r2SCAN+rVV10 predicts that the Ru (0001)–Y2SiO5 (−111) interface has an interfacial separation of 2.12 Å.

r2SCAN+rVV10 gives the Ru (0001)–SnO2 (100) interface (remark: the interface didn't stay intact) an interfacial separation of 1.37 Å.

r2SCAN+rVV10 gives the Pd (111)–YAlO3 (100) interface an interfacial separation of 1.95 Å.

r2SCAN+rVV10 gives the In (101)–NaTaO3 (120) interface an interfacial separation of 2.32 Å.

r2SCAN+rVV10 predicts that the Cu (001)–corundum-structured Ga2O3 (0001) interface has an interfacial separation of 1.84 Å.

r2SCAN+rVV10 gives the Ir (001)–Li3PO4 (010) interface an interfacial separation of 2.24 Å.